Simulation summary

Q: What does rVV10 give for Sn4N4At3Br in No. 42?
A: The conventional cell volume (Z = 4) is 1217 Å³ and the volume per atom is 25.35 Å³.

Task: estimate the DFT-HSE06 result for Ga3BP3Sb in No. 38.
Answer: volume of the conventional unit cell 316.4 Å³ and number of formula units Z 2

Task: estimate the DFT-r2SCAN result for BaMg4Ge3 (barium magnesium germanide) in No. 123.
Answer: conventional cell volume (Z = 1) 186.6 Å³

Task: estimate the BEEF-vdW result for the Y-Al compound YAl2 in No. 194.
Answer: unit cell volume 243.0 Å³, number of atoms in the cell 12 and volume per atom 20.25 Å³